When non-crystalline C53H40Si7 (ρ = 1.927 g/cm³) is calculated with r2SCAN+rVV10 (remark: a learned potential made the glass), the vibrational entropy at 300 K is 0.791 k_B per atom and the zero-point energy is 212 meV/atom.

We ran PET-MAD, harmonic, on a structure that the potential relaxed and DFT didn't on AlYSr2O5 [#14] and found that its ratio of the lowest phonon gap's upper edge to its lower (1 if there is no gap) by a learned potential is 1.11, its zero-point energy by a learned potential is 59.5 meV per atom and its vibrational entropy at 298 K by a learned potential is 203.4 J/(mol K).